Calculated properties

Calculations on Cs<sub>3</sub>K<sub>2</sub>AgSb<sub>2</sub> [R-3m] with MVS (remark: doubtful) yield a hole mass (harmonic mean over directions) of 1.372 m_e. Calculations on the (1 1 0) HfZrO<sub>4</sub> surface [Cmmm] (terminated by O over Hf, from the bulk band edges) with HSE06 hybrid DFT yield a surface electron affinity of 3.40 eV. With r²SCAN+rVV10, we obtain for a Ni(111)/Na<sub>2</sub>O(111) stack a spacing of 2.76 Å. With r2SCAN meta-GGA, we obtain for BeCN2 [I-4m2] (+2% uniaxial strain along [001]) a volume of 9.5 Å³ per atom. With r²SCAN+rVV10 shifted to the HSE06 gap, we obtain for CuC<sub>2</sub>O<sub>2</sub>N<sub>2</sub>H<sub>10</sub>Cl<sub>2</sub> [P-1] an onset of direct absorption at 1 per μm of 3.55 eV, a theoretical onset above band gap of 0.09 eV, an onset of direct absorption at 10 per μm of 3.60 eV, a direct absorption at 589 nm of 0.00 per μm and an efficiency of an ideal solar cell 0.5 μm thick by direct absorption of 0.9 %. Calculations on ZnPd<sub>5</sub>As [P4/mmm] with r2SCAN meta-GGA yield a lowest optical phonon at the zone centre (negative if imaginary) of 84.86 cm⁻¹. Calculations on C<sub>8</sub>H<sub>16</sub>MnN<sub>6</sub>O<sub>8</sub> [P2<sub>1</sub>/c] with r²SCAN+rVV10 yield a magnetisation of 0.15 T. Calculations on LiAgRe<sub>2</sub>O<sub>8</sub> [I-4] with r2SCAN meta-GGA yield a density of 6.41 g/cm³, an energy above competing phases of 41 meV/atom and a cohesive energy of 5.19 eV/atom. Calculations on La<sub>2</sub>Ni<sub>4</sub>AlGe<sub>3</sub> [P-4m2] with r2SCAN meta-GGA yield a states at the Fermi level of 0.68 per eV per atom. With r2SCAN meta-GGA, we obtain for Sc<sub>3</sub>Zr<sub>2</sub>In [Pmc2<sub>1</sub>] an elastic constant (C11) of 140 GPa, an elastic constant (C12) of 42.7 GPa, an elastic constant (C13) of 52.4 GPa, an elastic constant (C22) of 134 GPa, an elastic constant (C23) of 45.3 GPa and an elastic constant (C33) of 116 GPa. Calculations on the (10-11) 9R-BaMnO<sub>3</sub> surface (terminated by Ba over O, from the bulk band edges) with r²SCAN+U yield a surface electron affinity of 2.68 eV. With r2SCAN meta-GGA, we obtain for Li2PdO3 [C2/m] a lattice thermal conductivity along a at 300 K by the Boltzmann equation in r2SCAN of 7.50 W/(m K), a lattice thermal conductivity along b at 300 K by the Boltzmann equation in r2SCAN of 6.58 W/(m K), a lattice thermal conductivity along c at 300 K by the Boltzmann equation in r2SCAN of 4.67 W/(m K), a free path beyond which half of the heat is carried at 300 K by the Boltzmann equation in r2SCAN of 20.8 nm, a mean lattice thermal conductivity with one isotope of each element at 300 K by the Boltzmann equation in r2SCAN of 6.15 W/(m K) and a share of the heat-carrying phonons' scattering that is by four-phonon collisions at 300 K by the Boltzmann equation in r2SCAN of 14.0 %. Calculations on SrYIr<sub>4</sub> [F-43m] (keeping the CaYIr<sub>4</sub> lattice) with rVV10 yield a theoretical band gap of 0.00 eV. Calculations on TiRhPdZn [I-4m2] with r2SCAN meta-GGA yield a mean Bader charge (Ti) of 1.53 e, a mean Bader charge (Rh) of -0.93 e, a mean Bader charge (Pd) of -0.82 e and a mean Bader charge (Zn) of 0.22 e. Calculations on Cs<sub>2</sub>RuI<sub>6</sub> [Fm-3m] (keeping the Rb<sub>2</sub>RuI<sub>6</sub> lattice) with DFT (PBEsol) (remark: doubtful: the smearing may have much effect on the result) yield a net magnetic moment of 0.22 μB per atom. Calculations on ullmannite-type IrSbSe with r2SCAN meta-GGA yield a mean phonon frequency (Ir) of 146 cm-1, a mean phonon frequency (Sb) of 173 cm-1 and a mean phonon frequency (Se) of 195 cm-1. With r²SCAN+rVV10, we obtain for Sr14Sn3P12 [R3] a spontaneous polarisation of 20.4 μC/cm², a switching barrier upper bound of 67.0 meV/atom, a polar well depth upper bound of 67.0 meV/atom, an ideal switching field upper bound of 30.7 MV/cm and a non-polar reference's energy above the crystal of 67.0 meV/atom. Calculations on SbP<sub>3</sub>O<sub>9</sub> [Cc] with r2SCAN meta-GGA yield a gap slope with pressure of 15.7 meV/GPa, a theoretical gap slope with log volume of -0.66 eV, a theoretical least direct gap slope with log volume of -0.95 eV and a hydrostatic bulk modulus of 42.0 GPa. Calculations on GaSb(110) with a ZnTe(110) overlayer with HSE06 hybrid DFT yield a valence offset (film less substrate) of -0.75 eV. Experiment gives the interface of GaSb with ZnTe a valence band offset of 0.34 eV (GaSb's edge is the higher, (110) face, crystalline ZnTe on GaSb(110), photoemission). Calculations on KScCl<sub>4</sub> [Pbcn] with r²SCAN+rVV10 yield an energy above hull of 15 meV/atom, a cohesive energy of 4.19 eV/atom and a density of 2.10 g/cm³. With r²SCAN+rVV10, we obtain for Cmcm BaPd(010) on Cmcm InI(001) a shortest distance across of 2.68 Å and an interface dipole of -1.87 eV. Calculations on Y3Co2Zn4 [P-6] with r2SCAN meta-GGA yield a density of states within about 0.2 eV of the Fermi level of 0.758 states/eV per atom. Calculations on holes in AgMg2F5 [Cmcm] with HSE06 + spin-orbit coupling yield a Seebeck coefficient at 300 K (doping 1e+18 per cm³) of 742 μV/K, a Seebeck coefficient at 300 K (doping 1e+19 per cm³) of 543 μV/K, a Seebeck coefficient at 300 K (doping 1e+20 per cm³) of 345 μV/K and a Seebeck coefficient at 300 K (doping 1e+21 per cm³) of 152 μV/K. Calculations on Fr<sub>2</sub>MnBr<sub>6</sub> [Fm-3m] with r²SCAN+U+rVV10 yield a largest spin moment within a sphere of 3.57 μB.